Calculated properties

Q: What does HSE06 give for GdKFr2F6 [No. 2]?
A: The calculated bandgap energy is 7.89 eV.

Task: estimate the PBEsol+DMFT result for the Ni2CoFe(11-20) surface [No. 164] (4.9-Å-thick slab).
Answer: calculated bandgap energy 0.00 eV

Task: estimate the r2SCAN result for Ag2BiScS4 [P2/m].
Answer: calculated bandgap energy 1.12 eV

Q: What does HSE06 give for CaTeO4 [P2/c]?
A: The calculated bandgap energy is 3.83 eV.